First-principles data

Within DFT (PBEsol), Al2ScZn [F-43m] (remark: doubtful) is found to have an average v$_{F}$ of 6.026 10⁵ m/s.

Within TPSS, cubic ordered W$_{0.5}$Mo$_{0.5}$ [Fd-3m, no. 227] (remark: doubtful) is found to have an average v$_{F}$ of 4.827 10⁵ m/s.

Within HSEsol, tetragonal CaZrPd$_{2}$ [P4/mmm, no. 123] (remark: doubtful) is found to have an average v$_{F}$ of 5.475 10⁵ m/s.

Within HISS, tetragonal AlPt [P4/mmm, no. 123] (remark: doubtful) is found to have an average v$_{F}$ of 11.83 10⁵ m/s.

Zr2MoPd [Fm-3m] was studied in OFR2 (remark: doubtful), where its average v$_{F}$ equals 4.147 10⁵ m/s.

Within DFT (PBEsol), orthorhombic ordered Ba$_{0.5}$Sr$_{0.25}$Ca$_{0.25}$ [Cmmm, no. 65] (remark: doubtful) is found to have an average v$_{F}$ of 2.691 10⁵ m/s.

Within DFT (PBEsol), NaCl-type ZrS is found to have an average v$_{F}$ of 7.997 10⁵ m/s, a polycrystalline shear modulus in the Voigt-Reuss-Hill approximation of 55.88 GPa, an aggregate Young's modulus Y (VRH) of 149.0 GPa, a relative energy E$_{rel}$ (reference: P4/nmm structure) of 81.51 meV atom⁻¹, a ν$_{H}$ of 0.333 and a polycrystalline P-wave velocity of 6.136 km s⁻¹.

Ca3Sn [Pm-3m] was studied in WC (remark: doubtful), where its average v$_{F}$ equals 1.790 10⁵ m/s.